Calculated properties

When orthorhombic Y-Rh-Zn-Al compound Y2Rh2ZnAl (Ibam) is calculated with r²SCAN, the imaginary part of the interband dielectric function at 3 eV is 12 and the imaginary part of the interband dielectric function at 5 eV is 6.2.
When Ba2PdAu4Ga3 (P-4m2) is calculated with r²SCAN, the imaginary part of the interband dielectric function at 3 eV is 6.7 and the imaginary part of the interband dielectric function at 5 eV is 6.5.